DFT results

GeO$_{8}$Ti$_{3}$ (C222), (111) surface plane by r²SCAN -> surface energy 0.83 J/m²
N$_{2}$SeZr$_{2}$ (P6$_{3}$/mmc), Se$_{\mathrm{N}}$ by r2SCAN with HSE06 band edges -> transition level above valence band (+1/0) 1.14 eV, transition level below conduction band (+1/0) 0.01 eV
Al$_{2}$O$_{6}$W (P4$_{2}$/mnm), (101) surface plane, O-terminated, with Al, O, O and W beneath, from the bulk band edges by r²SCAN -> surface electron affinity 4.96 eV
S$_{2}$V$_{3}$ (I4/mmm) by r2SCAN+rVV10 -> field gradient Vzz (S) 1.20 ×10²¹ V/m², field gradient's asymmetry (S) 0.00, quadrupole coupling size (S) 2.01 MHz, highest NQR line (S) 1.01 MHz
SnTe$_{2}$ (R$\bar{3}$m) by r2SCAN+rVV10 -> states at Fermi level with spin-orbit coupling 0.35 per eV per atom
lithium niobate-type GeO$_{3}$Zn by r2SCAN+D3(BJ)-ATM -> formation energy -1.72 eV per atom
SrLaMnRuO6 (Pc) by r²SCAN -> Curie Weiss temperature -470 K
Li$_{5}$MgPb$_{3}$ (P6$_{3}$/mcm), (10$\bar{1}$1) surface plane by r²SCAN -> surface energy 0.57 J/m²
PdSn4 on CdZnTe2(001) by r²SCAN -> interface energy 0.39 J/m²
Hg$_{2}$InKS$_{4}$ (I222) by r2SCAN+rVV10 -> bulk modulus 26 GPa
BaSiZn (P6$_{3}$/mmc) by r²SCAN -> plasma energy 2.1 eV, root mean square Fermi speed 0.47 ×10⁶ m/s, coupling weighted logarithmic mean phonon energy 15 meV, coupling weighted root mean square phonon energy 20 meV, lambda times mean square phonon energy 86 meV², phonon energy below which half of lambda lies 18 meV
Rb2YUTe4 (P2/m) by r2SCAN+rVV10 -> computed least direct gap 0.38 eV, computed band gap with spin-orbit coupling 0.18 eV